LDA run on ordered Ca3Si0.5Ge0.5O [Fm-3m, #225] finished: unit cell volume = 779.8 Å³, number of atoms in the cell = 40, volume per atom = 19.49 Å³
PBEsol run on SnPtLi2 [F-43m, #216] finished: unit cell volume = 247.0 Å³, number of formula units Z = 4
rigid-ion Morse (force field) run on MgGe3O7 [C2, #5] finished: unit cell volume = 249.6 Å³, number of atoms in the cell = 22
r²SCAN run on Cd3V2O8 [P-1] finished: unit cell volume = 171.7 Å³, number of atoms in the cell = 13, volume per atom = 13.21 Å³
PBEsol run on magnesium tin nitride [P3m1, #156] finished: unit cell volume (Z = 1) = 56.15 Å³
r²SCAN run on TlLi4F7 [F-43m, #216] finished: unit cell volume (48 atoms) = 637.4 Å³
r2SCAN+rVV10 run on Ga2Ni3La5Si3BrF [R3m, #160] finished: unit cell volume (hexagonal axes, 45 atoms) = 987.3 Å³
r²SCAN run on RbOsO4 [I41/a] finished: unit cell volume = 453.6 Å³, number of formula units Z = 4